Simulation summary

Q: What does r²SCAN+rVV10 give for Y5Fe2Te2(001) surface (space group Cmcm, #63) (Te termination above Y)?
A: The tensile surface stress τ averaged over in-plane directions is 0.2 N/m.

Q: What does r²SCAN give for the (001) surface of YbRh2Si2 (space group I4/mmm) (ending in half a plane of Yb over Si)?
A: The tensile surface stress τ averaged over in-plane directions is 0.0 N/m.

Task: estimate the r²SCAN result for manganese aluminum germanide(210) surface (space group Pnma, #62) (MnAlGe termination above MnAlGe).
Answer: tensile surface stress τ averaged over in-plane directions 1.1 N/m

Task: estimate the r²SCAN result for the (001) surface of ZrTiAs (space group I4/mmm) (ending in Zr over As).
Answer: tensile surface stress τ averaged over in-plane directions -2.7 N/m

Task: estimate the r²SCAN result for dihafnium sulfide(01-11) surface (space group P-3m1, #164) (Hf termination above S).
Answer: tensile surface stress τ averaged over in-plane directions 2.5 N/m

Q: What does r²SCAN give for Na3NiH5(100) surface (space group Cmcm, #63) (NaH termination above NaNiH3)?
A: The tensile surface stress τ averaged over in-plane directions is 0.2 N/m.

Task: estimate the r²SCAN result for Ti3Rh5(010) surface (space group Pbam, #55) (half a plane of TiRh termination above Rh).
Answer: tensile surface stress τ averaged over in-plane directions 1.9 N/m

Q: What does r²SCAN give for zirconium(10-10) surface (space group P63/mmc, #194) (half a plane of Zr termination above Zr)?
A: The tensile surface stress τ averaged over in-plane directions is 1.7 N/m.

Task: estimate the r²SCAN result for rutile-type chromium dioxide(301) surface (O termination above Cr).
Answer: tensile surface stress τ averaged over in-plane directions -2.4 N/m

Task: estimate the r²SCAN result for Ti3P-type Nb3Si(001) surface (Nb (out of NbSi) termination above Si (out of NbSi) and Nb).
Answer: tensile surface stress τ averaged over in-plane directions 2.6 N/m

Q: What does r²SCAN+rVV10 give for the (101) surface of orthorhombic Bi2Se3 (space group Pnma) (ending in Se over Se)?
A: The tensile surface stress τ averaged over in-plane directions is 0.4 N/m.

Task: estimate the r²SCAN result for CsCl-type PdIn(100) surface (half a plane of In termination above Pd).
Answer: tensile surface stress τ averaged over in-plane directions 1.5 N/m